First-principles data

Task: estimate the HSE06 with spin-orbit coupling result for orthorhombic perovskite LaInO3 (at the r²SCAN equilibrium geometry).
Answer: calculated band gap 4.3 eV

Task: estimate the r²SCAN result for orthorhombic Fe6Ni3SiGe2 [Imm2].
Answer: mean distance from Si to its 8 nearest neighbours 2.438 Å

Task: estimate the r²SCAN result for hexagonal ScMg2Zn6 [P6/mmm].
Answer: elastic constant (C11) 151 GPa, elastic constant (C12) 51.1 GPa, elastic constant (C13) 43.4 GPa, elastic constant (C33) 90.0 GPa and elastic constant (C44) 28.7 GPa

Q: What does r²SCAN give for orthorhombic InGa3AsBi3 [Amm2] ((001)-plane biaxial strain: +0.5%)?
A: The lowest optical phonon at the zone centre (negative if imaginary) is 30.95 cm⁻¹.

Task: estimate the HSE06 result for cubic MnZrF6.
Answer: sizes of the largest moments within atomic spheres (Mn) 4.29 μB

Task: estimate the PBEsol result for a (001) film of MoSi2 (about 8 Å thick, with As for the outermost Si).
Answer: density of states within about 0.2 eV of the Fermi level 0.713 states/eV per atom

Q: What does r²SCAN give for cubic Ca6Ge2O [Fm-3m]?
A: The bulk over shear modulus is 1.09, the longitudinal sound speed is 5.79 km/s, the transverse sound speed is 3.72 km/s, the mean sound speed is 4.08 km/s, the Debye temperature is 420 K and the minimum lattice thermal conductivity is 0.88 W/(m K).

Q: What does r²SCAN give for Ca2Rh5InP2 [P4/mbm]?
A: The volume is 16 Å³ per atom.